SrPuN2 (P63/mmc) by DFT (r2SCAN) -> in-plane (ab) electron effective mass 2.4 m0, m_e*[001] 1.1 m0
CsCuH2 (R-3m) by DFT (r2SCAN) -> in-plane (ab) electron effective mass 1.1 m0, m_e*[001] 0.60 m0
Ca2ZnAs2 (Cmc21) by DFT (r2SCAN) -> electron effective mass along the a axis 0.15 m0, m_e*[001] 0.85 m0, effective electron mass in the b direction 1.3 m0
Na3AcS3 (R-3) by r2SCAN+rVV10 -> in-plane (ab) electron effective mass 0.40 m0, m_e*[001] 0.34 m0
Cu2P8Se3I2 (Pbcm) by r2SCAN+rVV10 -> m_e*[001] 0.67 m0, electron effective mass along the a axis 0.69 m0, effective electron mass in the b direction 1.8 m0
ordered CuIn0.5Al0.5Se0.5S1.5 (P1) by DFT (r2SCAN) -> electron effective mass at 20° from the b axis 0.18 m0, effective electron mass at 24° to the a direction 0.19 m0, electron effective mass in a direction tilted 17 degrees from the perpendicular to the ab plane 0.21 m0
C12H26Cl2N2O2 (P-1) by r2SCAN+rVV10 -> effective electron mass at 18° to the a direction 0.92 m0, m_e* at 9° from [110] 1.4 m0, conduction-band effective mass normal to the (001) plane 47 m0
Na2Y2SnS6 (C2/m) by DFT (r2SCAN) -> electron effective mass along the a axis 0.50 m0, effective electron mass in the b direction 0.52 m0, conduction-band effective mass normal to the (001) plane 6.7 m0
SrIrSiO6 (P312) by DFT (r2SCAN) -> in-plane (ab) electron effective mass 2.0 m0, m_e*[001] 2.9 m0
RbTl2YCl6 (R3) by r2SCAN+rVV10 -> in-plane (ab) electron effective mass 1.5 m0, m_e*[001] 0.77 m0
Na2Li2NiF6 (P-31m) by r2SCAN+U -> in-plane (ab) electron effective mass 36 m0, m_e*[001] 16 m0
Ba2NbN3 (Cmce) by DFT (r2SCAN) -> electron effective mass along the a axis 0.57 m0, m_e*[001] 0.77 m0, effective electron mass in the b direction 2.4 m0
Na2Fe2Cl7 (P21) by r2SCAN+U+rVV10 -> effective electron mass in the b direction 35 m0
ordered Rb0.5Na0.5O2 (P-1) by DFT (r2SCAN) -> conduction-band effective mass 9° off the ac-plane normal 3.5 m0, effective electron mass at 26° to the a direction 4.0 m0, m_e* at 4° from [101] 19 m0
K3Na2SnAs3 (Cmce) by r2SCAN+rVV10 -> electron effective mass along the a axis 0.18 m0, effective electron mass in the b direction 0.20 m0, m_e*[001] 0.22 m0
LaCrMoO6 (P-31c) by r2SCAN+U -> in-plane (ab) electron effective mass 2.9 m0, m_e*[001] 2.0 m0
C17H13FO4S (P-1) by r2SCAN+rVV10 -> m_e* at 14° from [110] 4.9 m0, m_e* at 5° from [1−10] 9.6 m0, electron effective mass in a direction tilted 3 degrees from the perpendicular to the ab plane 14 m0
Cs3PrAc2O6 (C2/m) by DFT (r2SCAN) -> effective electron mass in the b direction 0.49 m0, effective electron mass at 3° to the a direction 0.50 m0, electron effective mass in a direction tilted 3 degrees from the perpendicular to the ab plane 0.67 m0
Rb2Ag2MgBr6 (C2/m) by r2SCAN+rVV10 -> effective electron mass in the b direction 0.30 m0, effective electron mass at 5° to the a direction 0.37 m0, electron effective mass in a direction tilted 5 degrees from the perpendicular to the ab plane 0.44 m0
Ba3Ti2O7 (I4/mmm) by DFT (r2SCAN) -> in-plane (ab) electron effective mass 0.48 m0
Sr2FeAlO5 (Cmc21) by r2SCAN+U -> electron effective mass along the a axis 2.9 m0, m_e*[001] 7.5 m0
BaCaBiBr (R-3m) by r2SCAN+rVV10 -> in-plane (ab) electron effective mass 0.67 m0, m_e*[001] 0.97 m0
La2MgVO6 (R-3) by r2SCAN+U -> in-plane (ab) electron effective mass 9.1 m0, m_e*[001] 3.9 m0
Na2BeGeO4 (P21/c) by DFT (r2SCAN) -> electron effective mass m* along a direction tilted 26° from the reciprocal axis a* 0.48 m0, electron mass transverse to that direction 0.44 m0
RbSnF5 (C2/c) by DFT (r2SCAN) -> m_e*[001] 0.66 m0, electron effective mass m* parallel to the reciprocal axis a* 0.91 m0, effective electron mass in the b direction 0.94 m0
TlSrUBr6 (P-31c) by r2SCAN+U -> in-plane (ab) electron effective mass 2.4 m0, m_e*[001] 3.3 m0
Na3GaCr2O6 (C2/m) by r2SCAN+U -> electron effective mass along the a axis 3.7 m0, effective electron mass in the b direction 5.1 m0, conduction-band effective mass normal to the (001) plane 6.5 m0
Pb2DyUS6 (R3) by r2SCAN+rVV10 -> in-plane (ab) electron effective mass 4.5 m0, m_e*[001] 15 m0
Rb5SbS4Br2 (Amm2) by r2SCAN+rVV10 -> m_e*[001] 1.3 m0, effective electron mass in the b direction 1.4 m0, electron effective mass along the a axis 1.6 m0
hexagonal InGaO3 (P63/mmc) by DFT (r2SCAN) -> in-plane (ab) electron effective mass 0.23 m0, m_e*[001] 0.22 m0
AgSeO3 (C2/m) by r2SCAN+rVV10 -> effective electron mass at 3° to the a direction 1.2 m0, effective electron mass in the b direction 1.6 m0, electron effective mass in a direction tilted 3 degrees from the perpendicular to the ab plane 20 m0
triclinic Na4P4O12·4H2O by DFT (r2SCAN) -> m_e* at 18° from [1−10] 0.58 m0, electron mass transverse to that direction 0.54 m0